{"formula": "hexagonal Ag₂La₂PSb", "sg": "P6̄m2, #187", "xc": "GGA-PBEsol", "unit-cell volume [Å³]": 142.9, "number of formula units Z": 1}
{"formula": "hexagonal GaN₂Ti₃", "sg": "P6₃/mmc, #194", "xc": "r²SCAN", "unit-cell volume (12 atoms) [Å³]": 141.0}
{"formula": "tetragonal B₂CoFeY", "sg": "I4̄m2, #119", "xc": "r²SCAN", "unit-cell volume [Å³]": 120.0, "number of atoms in the cell": 10}
{"formula": "orthorhombic Ge₂Si₄Ti₂V", "sg": "C222, #21", "xc": "optPBE-vdW", "unit-cell volume [Å³]": 262.2, "number of atoms in the cell": 18}
{"formula": "tetragonal CuFeNiPt", "sg": "I4̄m2, #119", "xc": "GGA-PBEsol", "unit-cell volume (Z = 2) [Å³]": 97.36}
{"formula": "Co2Pt2Ni3Al7", "sg": "P4/mmm", "xc": "GGA-PBEsol", "unit-cell volume [Å³]": 172.5, "number of atoms in the cell": 14}
{"formula": "trigonal AgAs₂LaZn", "sg": "P3m1, #156", "xc": "GGA-PBEsol", "unit-cell volume (5 atoms) [Å³]": 109.9}
{"formula": "hexagonal niobium arsenide", "sg": "P6₃/mmc, #194", "xc": "GGA-PBEsol", "unit-cell volume [Å³]": 69.27, "number of formula units Z": 2, "volume per atom [Å³]": 17.32}
{"formula": "tetragonal Ag₂CdSnTe₄", "sg": "I4̄2m, #121", "xc": "HSE", "unit-cell volume (Z = 2) [Å³]": 545.7}
{"formula": "trigonal B₂Pt₃Tc₂", "sg": "P3̄m1, #164", "xc": "GGA-PBEsol", "unit-cell volume [Å³]": 85.75, "number of formula units Z": 1}
{"formula": "tetragonal lead", "sg": "I4₁/amd, #141", "xc": "PET-MAD-S 1.6 (machine-learned potential)", "unit-cell volume [Å³]": 129.3, "number of atoms in the cell": 4}
{"formula": "tetragonal As₂Ga₃P", "sg": "I4̄m2, #119", "xc": "PBEsol+D3", "unit-cell volume (Z = 2) [Å³]": 262.5}
{"formula": "trigonal CaCr₆O₃₆Te₁₃", "sg": "P3, #143", "xc": "r²SCAN", "unit-cell volume (Z = 1) [Å³]": 1159}
{"formula": "trigonal Al₃As₂P", "sg": "P3m1, #156", "xc": "SevenNet-l3i5 (machine-learned potential)", "unit-cell volume [Å³]": 134.9, "number of atoms in the cell": 6}
{"formula": "PtSSe", "sg": "R-3m", "xc": "HSE06+D3", "unit-cell volume (hexagonal axes, Z = 6) [Å³]": 366.2}
{"formula": "monoclinic CuO₄Ru", "sg": "P2₁/c, #14", "xc": "r2SCAN+rVV10", "unit-cell volume (Z = 2) [Å³]": 120.1}